Q: What does r2SCAN+rVV10 give for Cs2SnO2 [P212121]?
A: The effective mass of holes in the a direction is 1.2 m0, the hole effective mass along [001] is 1.9 m0 and the hole effective mass along [010] is 2.0 m0.

Task: estimate the r²SCAN result for F2LiO2Ta [P21/c].
Answer: effective mass of holes at 2° to the c-axis 3.4 m0, hole effective mass along [010] 9.0 m0 and hole effective mass at 2° from the a* axis 35 m0